Simulation summary

Within r2SCAN+U, SnTiMn₂O₆ (R3, rhombohedral) is found to have a mean Bader basin volume (Mn) of 10.2 Å³, a mean Bader basin volume (Ti) of 6.9 Å³, a mean Bader basin volume (Sn) of 9.8 Å³ and a mean Bader basin volume (O) of 12.5 Å³.
Within r²SCAN, BiInAg₄ (F4̄3m, cubic) is found to have a mean Bader basin volume (Ag) of 18.8 Å³, a mean Bader basin volume (In) of 22.8 Å³ and a mean Bader basin volume (Bi) of 27.2 Å³.